Computed values

Ba₄AgAuO₆ [No. 63], oxygen-site nitrogen, site multiplicity 8, Wyckoff letter e, coordinates 0.15 0 0 by r2SCAN with HSE06 band edges => full width at half maximum of the emission band at room temperature for electron capture at charge 0 0.47 eV
K₂Cd(SeO₃)₂ [No. 166], oxygen-site fluorine by r2SCAN with HSE06 band edges => full width at half maximum of the emission band at room temperature for electron capture at charge +1 0.87 eV
Na₃AgO₂ [No. 72], oxygen-site nitrogen by r2SCAN with HSE06 band edges => spectral width of the emission at room temperature (h⁺ capture, initial q = -1) 0.39 eV
SrYF5 [C2/c], Zr on Y's site by r2SCAN with HSE06 band edges => spectral width of the emission at room temperature (h⁺ capture, initial q = 0) 0.78 eV